Crystal & Space group & Theory & Result \\
\hline
Zr2Mn3Ge & P63/mmc & r²SCAN & Zr 4d electron count per atom (filled states) 3.2; band center ε_4d − E$_{F}$ of occupied Zr states -1.79 eV; Mn 3d electron count per atom (filled states) 5.7; band center ε_3d − E$_{F}$ of occupied Mn states -2.57 eV; Ge 4s electron count per atom (filled states) 1.4; band center ε_4s − E$_{F}$ of occupied Ge states -9.45 eV \\
SbAlB$_{2}$P$_{4}$ & P3m1 & HSE06 & calculated band gap 0.00 eV \\